DFT results

compound	space group	system	theory	average volume per atom [Å³ per atom]
AlBr6Mg	No. 225	-	PBEsol	33
Ir3Ru	No. 221	-	PBEsol	14
CaGeSe2	No. 166	-	PBEsol	24
Ag5Al	No. 123	uniaxial [100] strain of +1.5%	PET-OMAD-S (machine-learned potential)	16